First-principles data

crystal & space group & case & theory & remark & result & measured \\
\hline
Sr-Au compound Sr2Au3 & Immm & - & r²SCAN & - & volume-normalised absorption cross-section of a small spherical particle in water over 400–700 nm 30 μm²/μm³; volume-normalised absorption cross-section of a small spherical particle in water over 700–1350 nm 9.3 μm²/μm³ & - \\
Mg2CdZn2Se5 & Imm2 & (152) surface, ending in Mg2CdZn2Se5 over Mg2CdZn2Se5, from the bulk band edges & HSE06 & - & E_vac − E_VBM 6.30 eV & - \\
A15 Cr3Si(100) grown on tetragonal Sr4As2O(001) & - & - & r²SCAN+rVV10 & this method failed a lab check: work of separation & ideal work of separation 1.45 J/m^2 & - \\
alpha-anhydrous beryllium sulfate & - & - & r²SCAN0 & - & formation enthalpy -2.03 eV per atom & formation enthalpy = -286 kcal/mol (298 K) \\
half-Heusler niobium iron antimonide & - & substitutional carbon on the antimony site (C_Sb), optimal growth conditions for forming the defect & r²SCAN with HSE06 band edges & further charges may be stable & formation energy with the Fermi level at midgap 5.61 eV & - \\
ordered CdSe0.5S0.5 & P3m1 & superlattice with a 1 + 1 repeat & PBEsol+D3(BJ) & - & theoretical band-gap energy 0.72 eV & - \\
Ba3Fe2CuO8 (barium iron copper oxide) & Pmmm & - & PBEsol & - & V/N 12.7 Å³/atom & - \\
Co2CrGaO6 (cobalt chromium gallium oxide) & R3 & - & PBEsol+SOC & - & maximum spin magnetic moment on a single atom 2.530 μB; largest absolute orbital contribution to an atom's magnetic moment 0.028 μB & - \\
ZnSnAsP & I2_12_12_1 & - & r²SCAN with spin–orbit coupling & The undoped crystal's own electrons and holes change the coefficient by 10 μV/K or more up to 10¹⁸ per cm³ at 900 K, and the second set's often at heavier doping and lower temperature too. Those values hang on the gap, and on giving electrons and holes the same relaxation time. r2SCAN usually makes a gap too narrow. HSE06 gives these bands a gap of 1.13 eV & thermoelectric power of the undoped crystal at 600 K -406 μV/K; thermoelectric power of the undoped crystal at 900 K -256 μV/K & - \\
GeZrSnO6 & Cm & - & r²SCAN+D3(BJ)-ATM & - & average high-frequency dielectric constant 4.087; zero-frequency electronic refractive index (directional average) 2.022 & - \\
BaAu4As2 & C2/m & - & PBEsol & - & V/N 23.2 Å³/atom & - \\
ordered Mg0.75Zn0.25O & Pmmm & zinc vacancy (V_Zn) & r²SCAN with HSE06 band edges & further charges may be stable & (-/2-) double acceptor level above the valence band 1.27 eV; (-/2-) double acceptor level below the conduction band 3.60 eV & - \\
Cs2Pm2ZrS6 (cesium promethium zirconium sulfide) & C2/m & - & r²SCAN+rVV10 & - & V/N 30.9 Å³/atom & - \\
tellurobismuthite (dibismuth tritelluride) & - & under uniaxial strain of -1.5% in the [11-20] direction & rev-vdW-DF2 & - & frequency of the lowest Γ-point optical mode (negative values denote imaginary frequencies) 40.67 cm^-1 & - \\
CaMo3(BO3)4 & C2 & - & r²SCAN+U & - & energy above the convex hull 58 meV/atom; volumetric mass density 4.27 g/cc & - \\
Sc-Pt-Cu-Sn compound ScPtCuSn & F-43m & - & r²SCAN & metallic, and in good metals electrons carry most of the heat & B/G ratio 5.11; vl 4.09 km s⁻¹; transverse speed of sound 1.61 km s⁻¹; average speed of sound 1.83 km s⁻¹; Debye temperature 212 K; κph,min 0.62 W m⁻¹ K⁻¹ & - \\